## delta-titanium hydride (space group Fm-3m)
optB86b-vdW results
total spin moment: 0.00 μB per formula unit